First-principles data

At the DD-RSH-CAM with spin-orbit coupling level, Ga2ZnGeP4 [I-42m] shows a calculated energy band gap of 2.09 eV.